DFT results

At the r2SCAN meta-GGA level, hexagonal AuCaIn (P6<sub>3</sub>/mmc, no. 194) shows an interband ε2 (0.5 eV) of 20, an interband ε2 (0.75 eV) of 18, an interband ε2 (1 eV) of 16, an interband ε2 (1.25 eV) of 16, an interband ε2 (1.5 eV) of 13 and an interband ε2 (2 eV) of 21.

According to r2SCAN meta-GGA, TiIrGa5 (P4/mmm) has a states at Fermi level with spin-orbit coupling of 0.40 per eV per atom.

At the r2SCAN+rVV10 level, I4/mmm In(110) on P63/mmc VP(10-10) shows a work of separation of 1.30 J/m², a shortest distance across of 2.58 Å and a contact potential of -0.734 eV.

At the r2SCAN meta-GGA level, rhombohedral Ba<sub>3</sub>O<sub>6</sub>RhSc (R-3c, no. 167) shows a hole mass (in the ab plane) of 22 m_e and a hole mass (along c) of 1.7 m_e.

According to GGA-PBEsol, trigonal Ag<sub>2</sub>LiP<sub>2</sub>Yb (P-3m1, no. 164) has an energy of formation of -0.62 eV/atom.

At the r2SCAN meta-GGA level, tetragonal C<sub>4</sub>OZr<sub>8</sub> (P-4m2, no. 115) shows a mean linear thermal expansion (1000 K) of 7.5 ppm/K and a mean linear thermal expansion (1300 K) of 7.6 ppm/K.

According to r2SCAN meta-GGA, Mn5Ni (Amm2) has a log moment slope with log volume of 0.73 and a hydrostatic bulk modulus of 95.3 GPa.

According to MS-B86bl, the (100) surface of CaCu2Al2 (I4/mmm) (8.3 Å film) has a calculated band gap of 0.00 eV.